First-principles data

monoclinic Ti5S8 (titanium sulfide) (C2/m, monoclinic); DFT (r2SCAN); unit-cell volume (26 atoms) 471.9 Å³
cubic NbOsSb (niobium osmium antimonide) (F-43m, cubic); DFT (r2SCAN); unit cell volume (Z = 4) 238.3 Å³